Formula & Symmetry & Method & Result & measured \\
\hline
Cs$_3$GaIn$_2$Sb$_{12}$ & C2 & DFT-r2SCAN & shear modulus 10 GPa; elastic modulus 24 GPa & - \\
Ca$_2$O$_6$RhZn & P2$_1$/c & DFT-r2SCAN & shear modulus 60.9 GPa; elastic modulus 161 GPa; Poisson's ratio (μ) 0.32; density ρ 5.01 g/cm³; hydrostatic bulk modulus 151 GPa; universal anisotropy index A^U 0.20 & - \\
BaGeN$_4$Zn$_3$ & Cm & DFT-r2SCAN & shear modulus 67 GPa; elastic modulus 171 GPa & - \\
BiCd$_2$GeNaSr & P2$_1$/m & r2SCAN+rVV10 & shear modulus 20 GPa; elastic modulus 51 GPa & - \\
Pd4Pt4Ga & I4/mmm & DFT-r2SCAN & shear modulus 57.2 GPa; elastic modulus 158 GPa; Poisson's ratio (μ) 0.38; density ρ 15.8 g/cm³; hydrostatic bulk modulus 221 GPa; universal anisotropy index A^U 1.0 & - \\
AsBrO & C2 & r2SCAN+rVV10 & shear modulus 8.2 GPa; elastic modulus 20.7 GPa; Poisson's ratio (μ) 0.26; density ρ 4.02 g/cm³; hydrostatic bulk modulus 13.0 GPa; universal anisotropy index A^U 4.1 & - \\
Bi$_6$O$_{12}$Ta & R$\bar{3}$ & DFT-r2SCAN & shear modulus 31 GPa; elastic modulus 81 GPa & - \\
C$_4$Ti$_3$W & R$\bar{3}$m & DFT-r2SCAN & shear modulus 216 GPa; elastic modulus 521 GPa; Poisson's ratio (μ) 0.20; density ρ 7.67 g/cm³; hydrostatic bulk modulus 293 GPa; universal anisotropy index A^U 0.04 & - \\
MnSi$_2$Zr & Immm & DFT-PBEsol & shear modulus 122 GPa; elastic modulus 297 GPa & - \\
BaSr3Al8 & R3m & DFT-r2SCAN & shear modulus 37.3 GPa; elastic modulus 89.4 GPa; Poisson's ratio (μ) 0.20; density ρ 3.55 g/cm³; hydrostatic bulk modulus 49.3 GPa; universal anisotropy index A^U 0.00 & - \\
AlIrO4 & I41md & DFT-r2SCAN & shear modulus 129 GPa; elastic modulus 330 GPa; Poisson's ratio (μ) 0.28; density ρ 8.05 g/cm³; hydrostatic bulk modulus 250 GPa; universal anisotropy index A^U 1.3 & - \\
Al$_3$IrY$_2$ & P6$_3$/mmc & DFT-r2SCAN & shear modulus 77.7 GPa; elastic modulus 189 GPa; Poisson's ratio (μ) 0.22; density ρ 6.54 g/cm³; hydrostatic bulk modulus 111 GPa; universal anisotropy index A^U 0.11 & - \\
V3Fe3C & Fd-3m & DFT-r2SCAN & shear modulus 112 GPa; elastic modulus 281 GPa & - \\
O$_{12}$Pb$_4$TiZr$_3$ & P1 & DFT-r2SCAN & shear modulus 36.0 GPa; elastic modulus 94.7 GPa; Poisson's ratio (μ) 0.32; density ρ 7.92 g/cm³; hydrostatic bulk modulus 81.6 GPa; universal anisotropy index A^U 5.2 & - \\
AsSeTh & P4/nmm & DFT-r2SCAN & shear modulus 44.0 GPa; elastic modulus 114 GPa; Poisson's ratio (μ) 0.29; density ρ 8.74 g/cm³; hydrostatic bulk modulus 90.8 GPa; universal anisotropy index A^U 0.02 & - \\
Mo$_6$Ta$_2$Ti & P$\bar{3}$1m & DFT-r2SCAN & shear modulus 91.1 GPa; elastic modulus 242 GPa; Poisson's ratio (μ) 0.33; density ρ 11.3 g/cm³; hydrostatic bulk modulus 236 GPa; universal anisotropy index A^U 0.28 & - \\
Ge$_5$Ti$_6$ & Ibam & DFT-r2SCAN & shear modulus 93 GPa; elastic modulus 227 GPa & - \\
PPtY & P6$_3$/mmc & DFT-r2SCAN & shear modulus 52.9 GPa; elastic modulus 141 GPa; Poisson's ratio (μ) 0.33; density ρ 9.17 g/cm³; hydrostatic bulk modulus 131 GPa; universal anisotropy index A^U 0.21 & - \\
La & P6/mmm & DFT-r2SCAN & shear modulus 7.5 GPa; elastic modulus 20.5 GPa; Poisson's ratio (μ) 0.37; density ρ 6.19 g/cm³; hydrostatic bulk modulus 26.1 GPa; universal anisotropy index A^U 1.4 & La (P63/mmc): Poisson's ratio 0.288 (derived from other measured elastic data), density 6.166 g/cm³ (given as specific gravity); La (dhcp, P63/mmc): shear modulus 14.9 GPa, Young's modulus 38 GPa; La (α, P63/mmc): bulk modulus 27.9 GPa (298 K) \\
Ag$_8$Cd$_4$Se$_8$Si$_3$SnTe$_8$ & C2 & r2SCAN+rVV10 & shear modulus 13 GPa; elastic modulus 36 GPa & - \\
LiN$_2$V & Pna2$_1$ & DFT-r2SCAN & shear modulus 51 GPa; elastic modulus 128 GPa & - \\
AlF$_6$In$_2$ & C2/m & DFT-r2SCAN & shear modulus 32.3 GPa; elastic modulus 82.1 GPa; Poisson's ratio (μ) 0.27; density ρ 4.95 g/cm³; hydrostatic bulk modulus 57.8 GPa; universal anisotropy index A^U 3.0 & - \\
AlCo$_6$Ge & P4/mmm & DFT-r2SCAN & shear modulus 68.0 GPa; elastic modulus 179 GPa; Poisson's ratio (μ) 0.32; density ρ 8.13 g/cm³; hydrostatic bulk modulus 161 GPa; universal anisotropy index A^U 4.2 & - \\
C$_2$Nb$_4$PSi & P$\bar{6}$m2 & DFT-r2SCAN & shear modulus 132 GPa; elastic modulus 331 GPa; Poisson's ratio (μ) 0.25; density ρ 6.84 g/cm³; hydrostatic bulk modulus 224 GPa; universal anisotropy index A^U 0.68 & - \\